DFT results

Compound, Space group, Functional, Result
Tl2Ti2O5, C2/m, r2SCAN, m_e* along b 0.46 m_e; effective electron mass at 15° to the c direction 0.55 m_e; CB effective mass m_e* at 15° from the a* direction 0.76 m_e
C13H9FN2O4, P2_1, r2SCAN+rVV10, m_e* along b 2.9 m_e; electron effective mass along the a axis 28 m_e
Pb2NiPuO8, Cmmm, r2SCAN+U, electron effective mass along c 11 m_e; m_e* along b 29 m_e; electron effective mass along the a axis 35 m_e
Ta2AcRb3O8, P-3m1, r2SCAN, m_e* in the ab plane 0.46 m_e; electron effective mass along c 0.59 m_e
BaNa4Si2Se6, C2, r2SCAN+rVV10, m_e* along b 0.49 m_e; electron effective mass at 4° from the a axis 0.50 m_e; electron effective mass at 4° from the normal to the ab plane 5.3 m_e
CeHICl, P63mc, r2SCAN+rVV10, m_e* in the ab plane 33 m_e
RbPd(SO4)2, P-1, r2SCAN, electron effective mass at 6° from the a axis 1.8 m_e; electron effective mass at 28° from [1−1−1] 14 m_e; electron effective mass at 11° from [01−1] 27 m_e
In5IBr4, C2/m, r2SCAN+rVV10, electron effective mass along the a axis 0.23 m_e; m_e* along b 0.29 m_e; conduction-band effective mass normal to the (001) plane 1.7 m_e
NbAuF10, P-1, r2SCAN+rVV10, electron effective mass at 9° from the a axis 3.8 m_e; electron effective mass m* along a direction tilted 9° from the reciprocal axis b* 21 m_e
Os2NaBr8, P-1, r2SCAN+rVV10, electron effective mass at 5° from [101] 5.6 m_e; electron effective mass m* along a direction tilted 9° from the reciprocal axis b* 13 m_e; electron effective mass at 13° from [10−1] 14 m_e
K5AsS4F2, Amm2, r2SCAN+rVV10, electron effective mass along the a axis 0.65 m_e; m_e* along b 1.2 m_e; electron effective mass along c 3.2 m_e
Ta2TiO6, P4_2/mnm, r2SCAN+U, m_e* in the ab plane 4.8 m_e; electron effective mass along c 1.3 m_e
α-NaFeO2-type CeKS2, -, r2SCAN+rVV10, m_e* in the ab plane 3.5 m_e; electron effective mass along c 2.2 m_e
LiK3As2O7, C222_1, r2SCAN, electron effective mass along c 0.53 m_e; electron effective mass along the a axis 0.55 m_e; m_e* along b 0.57 m_e
Tl3ScAs2O8, P-3m1, r2SCAN, m_e* in the ab plane 0.47 m_e; electron effective mass along c 0.46 m_e
VNaRb2F6, R-3m, r2SCAN+U, m_e* in the ab plane 47 m_e